First-principles data

| compound | symmetry | method | electronic specific heat coefficient [mJ/(mol K²)] |
|---|---|---|---|
| Co3MoTi4 | #123 | PBEsol+DMFT | 24.752 |
| As3GeV12 | #202 | PBEsol+DMFT | 34.91 |